Li5BiS4 (space group Immm, #71) | r2SCAN+D4 | incompressibility: 41 GPa
Na2Li2ZnTeO6 (space group C2, #5) | r2SCAN shifted to the HSE06 gap | 589 nm index of refraction with vibration direction nearly normal to (001): 1.75 | 589 nm refractive index along an indicatrix axis inclined at 4° to a: 1.79 | nb(589 nm): 1.80
RbLiReCl6 (space group P-31c, #163) | r2SCAN+rVV10 shifted to the HSE06 gap | direct optical absorption onset E_onset at 1 μm⁻¹: 3.23 eV | calculated onset energy in excess of the band gap Eg: 0.11 eV | direct optical absorption onset E_onset at 10 μm⁻¹: 4.62 eV | direct optical absorption coefficient α at λ = 589 nm: 0.00 per μm | ideal PCE at 0.5 μm absorber thickness (direct transitions only): 1.6 %
Ba7Ir6O19 (space group C2/m) | HSE06 hybrid DFT | effective hole mass for density of states calculations: 8.6 mₑ | valence band effective density of states Nv at 300 K: 6.4e+20 cm^-3
PbCd3Zn2Se6 (space group Cm, #8) | HISS | electron effective mass: 0.30 mₑ
MgZn4S2Se3 (space group R3m, #160) | PET-OMat-S (machine-learned potential) | frequency of the lowest Γ-point optical mode (negative values denote imaginary frequencies): 34.99 cm^-1
LaYSn (space group I4/mmm, #139) | r2SCAN meta-GGA | shear modulus G: 31.5 GPa | elastic modulus: 79.0 GPa | Poisson's ratio (μ): 0.25 | volumetric mass density: 5.90 g cm⁻³ | bulk modulus of elasticity: 53.0 GPa | universal anisotropy index (5G_V/GR + KV/KR − 6): 0.34
Ba4AsS2Br (space group P2/m, #10) | r2SCAN+rVV10 | energy above the convex hull: 34 meV/atom | E_coh per atom: 4.59 eV per atom | volumetric mass density: 4.57 g cm⁻³
Ru3AlGe2 (space group Cmmm) | r2SCAN meta-GGA | Al-site Vzz: -0.81 ×10²¹ V/m² | EFG asymmetry parameter η at the Al site: 0.75 | Al quadrupolar coupling constant CQ (absolute value): 2.86 MHz | highest-frequency Al NQR line: 0.790 MHz | Ge-site Vzz: 1.38 ×10²¹ V/m² | EFG asymmetry parameter η at the Ge site: 0.03
amorphous Ga30Ge14As6Te50 | r2SCAN+rVV10 (remark: a learned potential made the glass) | constant-volume specific heat (harmonic approximation, 500 K): 0.248 kJ/(kg K) | constant-volume specific heat (harmonic approximation, 600 K): 0.249 kJ/(kg K)
CoMnCrO4 (space group P4122, #91), at 600 K | r2SCAN+U | heat-carrier mean free path (median): 50 nm | median group velocity of heat-carrying phonons: 3.7 km/s | median phonon lifetime (heat-carrying modes): 12 ps
filled Re3B-type V3PN, spin-orbit: if heavy | r2SCAN meta-GGA | electrical resistivity due to phonon scattering at 300 K in the direction of highest conductivity (r²SCAN plus any spin-orbit coupling correction): 52.24 uOhm cm | resistivity anisotropy ρ_max/ρ_min (r2SCAN, with any spin-orbit correction): 1.81 | Ziman resistivity ρe-ph at T = 77 K (r²SCAN plus SOC correction, if any): 7.63 uOhm cm | temperature coefficient of the phonon-limited resistivity at 300 K (r2SCAN, with any spin-orbit correction): 0.394 % per K | Drude relaxation time at 300 K (r2SCAN, with any spin-orbit correction): 5.7 fs | Drude plasma frequency from r2SCAN, SOC-corrected where applicable: 3.64 eV